Calculated properties

- NdIr2Si2 [P4/nmm]: DFT-r2SCAN ΔE<sub>f</sub> -1.12 eV atom⁻¹
- IrPt<sub>3</sub> [I4/mmm]: RPA@r²SCAN ΔE<sub>f</sub> 0.05 eV atom⁻¹
- ordered TaMo<sub>0.5</sub>W<sub>0.5</sub>SiC<sub>3</sub> [Cm]: BEEF-vdW ΔE<sub>f</sub> 0.19 eV atom⁻¹
- CrAu<sub>3</sub> [Pm-3m]: DFT-HSE06 (remark: not the ground state) ΔE<sub>f</sub> -0.10 eV atom⁻¹
- SrSnS<sub>2</sub> [Cm]: r²SCAN+rVV10 ΔE<sub>f</sub> -1.48 eV atom⁻¹
- iridium sesquioxide (Ir<sub>2</sub>O<sub>3</sub>) [Pn-3m]: DFT-r2SCAN ΔE<sub>f</sub> -0.52 eV atom⁻¹
- Ag2AlSbTe4 [I-4]: r²SCAN+rVV10 ΔE<sub>f</sub> -0.13 eV atom⁻¹
- CuBS2 [I-42d]: DFT-HSE06 ΔE<sub>f</sub> -0.46 eV atom⁻¹
- Pb2ZnO3 [Immm]: r²SCAN+rVV10 ΔE<sub>f</sub> -1.12 eV atom⁻¹
- Sr4CuAuBi2 [P4/mmm], 1 + 1 superlattice: DFT (LDA) (remark: doubtful: it includes the strain energy of another functional's geometry) ΔE<sub>f</sub> -0.66 eV atom⁻¹
- YLuBiO2 [Cmme], 2 + 2 superlattice: DFT-PBEsol ΔE<sub>f</sub> -2.75 eV atom⁻¹
- TiMo<sub>2</sub>Al [F-43m]: DFT-r2SCAN ΔE<sub>f</sub> -0.22 eV atom⁻¹
- wurtz-kesterite Ag<sub>2</sub>CdSnS<sub>4</sub>: r²SCAN+rVV10 ΔE<sub>f</sub> -0.44 eV atom⁻¹ [experiment: Ag2CdSnS4 (phase not stated): formation enthalpy -383.3 kJ/mol (298 K)]
- Ni<sub>4</sub>Pd<sub>2</sub>InSn [Amm2]: DFT-r2SCAN ΔE<sub>f</sub> -0.19 eV atom⁻¹
- Cu<sub>4</sub>AuIn [C2/m]: MACE-MPA-0 (machine-learned potential) ΔE<sub>f</sub> -0.02 eV atom⁻¹
- ordered In<sub>0.5</sub>Ga<sub>0.5</sub>Se<sub>0.75</sub>Te<sub>0.25</sub> [Cm]: r²SCAN+D3(BJ) ΔE<sub>f</sub> -0.59 eV atom⁻¹